{"formula": "La2Zn3AlGe4", "sg": "P-4m2", "xc": "r2SCAN", "remark": "metallic, and in good metals electrons carry most of the heat", "ratio of bulk to shear moduli (K/G)": 2.70, "longitudinal sound velocity [km s⁻¹]": 4.17, "vt [km s⁻¹]": 2.08, "mean acoustic wave velocity [km s⁻¹]": 2.33, "θD [K]": 254, "κL,min [W/(m·K)]": 0.62}
{"formula": "ZnMgTe2", "sg": "Cm", "case": "T = 300 K", "xc": "r²SCAN+rVV10", "median mean free path of heat-carrying phonons [nm]": 150, "median phonon group velocity (heat-carrying modes) [km s⁻¹]": 1.8, "median lifetime of heat-carrying phonons [ps]": 83}
{"formula": "V2TiScP2", "sg": "I4mm", "xc": "PET-OMAD-S (machine-learned potential)", "remark": "without LO-TO splitting", "highest phonon wavenumber at q = 0 (without LO–TO splitting) [cm-1]": 394}
{"formula": "Co2HfSiB", "sg": "I4mm", "xc": "r2SCAN", "ratio of absorption cross-section to particle volume for a small sphere suspended in water at wavelengths of 400 to 700 nm [μm²/μm³]": 17, "ratio of absorption cross-section to particle volume for a small sphere suspended in water at wavelengths of 700 to 1350 nm [μm²/μm³]": 5.0}
{"formula": "WZn2O4", "sg": "C2/c", "case": "T = 300 K", "xc": "r²SCAN+U", "cubic anharmonic force as a percentage of the harmonic force at classical thermal displacements": 15, "percentage share of four-phonon interactions in the scattering of heat-conducting phonons": 24, "percentage contribution of tunneling to thermal conductivity": 22}
{"formula": "film of Na(111) on V6C5(0001)", "xc": "r²SCAN+rVV10", "work of separation [J m-2]": 1.53, "shortest interatomic distance across the interface [angstrom]": 2.49, "contact potential [eV]": -2.84}
{"formula": "WBaS4", "sg": "I41/amd", "xc": "HSE06", "formation energy [eV per atom]": -1.15}
{"formula": "Ca2RuZn3", "sg": "R-3m", "case": "Sr substituting for Ca, 1 in 8", "xc": "PBEsol", "ΔE_sub [eV]": 0.52}
{"formula": "Al5AsSb4", "sg": "Cm", "xc": "HSE06", "V/N [Å^3/atom]": 28.0}
{"formula": "InNi2Tb2", "sg": "Cmmm", "case": "(041) surface, spin-paired calculation", "xc": "r2SCAN", "vacuum work function [eV]": 3.51}
{"formula": "C11H19N3O6", "sg": "P-1", "xc": "r²SCAN+rVV10", "calculated band gap [eV]": 3.44}
{"formula": "CaSbBO5", "sg": "C2/c", "xc": "r2SCAN", "formation energy [eV per atom]": -2.34}